Task: estimate the PBEsol result for NaLaHf2O6 [R3, #146].
Answer: Poisson's ratio (Hill average) 0.299, longitudinal speed of sound in a polycrystal 5.600 km/s, transverse speed of sound in a polycrystal 3.000 km/s and elastic Debye temperature 423.3 K

Q: What does PBEsol give for Nb2MoIr3Co6 [Pmmm, #47]?
A: The longest distance from Nb to its first shell of neighbours is 2.692 Å.

Q: What does r2SCAN give for BaMgGe(110) [P213, #198] (5.1 Å film)?
A: The surface electron affinity is 1.89 eV.

Task: estimate the r2SCAN+rVV10 result for C28H14I2N4S12 [P-1, #2].
Answer: states at Fermi level with spin-orbit coupling 0.12 per eV per atom

Q: What does r2SCAN give for ordered AlAs0.75Sb0.25 [Amm2, #38]?
A: The computed band gap is 1.18 eV.

Task: estimate the r2SCAN result for CaLa2NpN4 [Fmm2, #42].
Answer: energy of formation -1.49 eV per atom

Task: estimate the r2SCAN+rVV10 result for a Zr-on-Sc substitution (site 3 of 3) in Sc3InAl3N7 [Cm, #8] (1 in 9).
Answer: substitution energy 1.40 eV

Task: estimate the r2SCAN, at 300 K with vibrations result for CdAl4As4S [R3m, #160].
Answer: volume at 300 K with vibrations by r2SCAN 23.42 Å³ per atom

Q: What does r2SCAN+U shifted to the HSE06 gap give for Mn4Si5O15 [P-1]?
A: The computed onset above band gap is 0.19 eV, the onset of direct absorption at 10 per μm is 5.03 eV, the direct absorption at 589 nm is 0.00 per μm and the efficiency of an ideal solar cell 0.5 μm thick by direct absorption is 7.2 %.

Q: What does MACE-MPA-0 (machine-learned potential) give for CaLi4P2 [R-3m, #166]?
A: The lowest optical phonon at the zone centre (negative if imaginary) is 130.8 cm⁻¹.

Task: estimate the LAK result for Ag2Cu3Zn [P4/mmm].
Answer: density of states within about 0.2 eV of the Fermi level 0.279 states/eV per atom

Task: estimate the r2SCAN+rVV10 result for Fr3Bi2Cl9 [P-3m1].
Answer: nearest neighbours (Bi–Cl) 2.59 Å and nearest neighbours (Fr–Cl) 3.77 Å

Task: estimate the r2SCAN result for Ca3LaPt8 [R3m, #160].
Answer: absorption of a small sphere in water (400 to 700 nm) 18 μm²/μm³ and absorption of a small sphere in water (700 to 1350 nm) 5.0 μm²/μm³

Task: estimate the r2SCAN result for Li3Mg2PdO6 [C2/m, #12].
Answer: field gradient Vzz (Mg) 0.31 ×10²¹ V/m², field gradient's asymmetry (Mg) 0.04, quadrupole coupling size (Mg) 1.51 MHz and highest NQR line (Mg) 0.453 MHz

Q: What does r2SCAN+rVV10 give for ZrSe3 [P21/m] (at 300 K)?
A: The median speed (heat carriers along the worst direction) is 1.5 km/s and the median lifetime (heat carriers along the worst direction) is 60 ps.

Task: estimate the r2SCAN+U result for Co2V3W(PO4)6 [P1, #1].
Answer: field gradient Vzz (W) -35.0 ×10²¹ V/m² and field gradient's asymmetry (W) 0.04